{"formula": "amorphous Si74H26 at 2.272 g/cm³", "xc": "r²SCAN+rVV10", "remark": "a learned potential made the glass; this method failed its lab check; its conductivities tend to be low", "Allen-Feldman thermal conductivity (600 K) [W/(m K)]": 0.651}
{"formula": "WVB3", "sg": "Cmcm, orthorhombic", "xc": "DFT (r2SCAN)", "interband ε2 (3 eV)": 13, "interband ε2 (5 eV)": 11}